Ti2AgZn (P4/mmm) / DFT (r2SCAN) / spectral position of the reflectivity minimum 570 nm / reflectance at the dip 50 %
BaCaZn2In2 (P-3m1) / DFT (r2SCAN) / spectral position of the reflectivity minimum 390 nm / reflectance at the dip 47 %
TbIr2B2 (Fddd) / DFT (r2SCAN) / spectral position of the reflectivity minimum 680 nm / reflectance at the dip 34 %
PrPdAl (P-62m) / DFT (r2SCAN) / spectral position of the reflectivity minimum 410 nm / reflectance at the dip 46 %
Mg2Ni2Ga (Immm) / DFT (r2SCAN) / spectral position of the reflectivity minimum 400 nm / reflectance at the dip 44 %
CaMg2Sn2 (I4/mmm) / DFT (r2SCAN) / spectral position of the reflectivity minimum 470 nm / reflectance at the dip 49 %
Ta8Tc (I4/mmm) / DFT (r2SCAN) / spectral position of the reflectivity minimum 610 nm / reflectance at the dip 48 %
Ir2NbSi (Cmcm) / DFT (r2SCAN) / spectral position of the reflectivity minimum 430 nm / reflectance at the dip 53 %
YSc3Pt4 (P4/mmm) / DFT (r2SCAN) / spectral position of the reflectivity minimum 420 nm / reflectance at the dip 17 %
WCrRuPt (Pmmm) / DFT (r2SCAN) / spectral position of the reflectivity minimum 430 nm / reflectance at the dip 60 %
Ru2ZnSi (Fm-3m) / DFT (r2SCAN) / spectral position of the reflectivity minimum 580 nm / reflectance at the dip 25 %
Zr2PdCu2 (P4/mbm) / DFT (r2SCAN) / spectral position of the reflectivity minimum 520 nm / reflectance at the dip 41 %
Y2ScAu (Imm2) / DFT (r2SCAN) / spectral position of the reflectivity minimum 600 nm / reflectance at the dip 46 %
Mg5InSn4 (P4/mmm) / DFT (r2SCAN) / spectral position of the reflectivity minimum 520 nm / reflectance at the dip 57 %
ordered VW0.5Mo0.5 (P4/mmm) / DFT (r2SCAN) / spectral position of the reflectivity minimum 410 nm / reflectance at the dip 54 %
Mg4IrCu2 (R-3m) / DFT (r2SCAN) / spectral position of the reflectivity minimum 670 nm / reflectance at the dip 55 %
SrGa5 (I4/mmm) / DFT (r2SCAN) / spectral position of the reflectivity minimum 470 nm / reflectance at the dip 57 %
BaCu2Si3 (Cmcm) / DFT (r2SCAN) / spectral position of the reflectivity minimum 440 nm / reflectance at the dip 46 %
TaNbZn2 (P4/mmm) / DFT (r2SCAN) / spectral position of the reflectivity minimum 550 nm / reflectance at the dip 46 %
Ca2RuZn3 (R-3m) / DFT (r2SCAN) / spectral position of the reflectivity minimum 620 nm / reflectance at the dip 57 %